DFT results

Q: What does r2SCAN meta-GGA give for the Sc5Pb3–ZnO(0001) interface?
A: The specific interface energy γi is -5.20 J m⁻².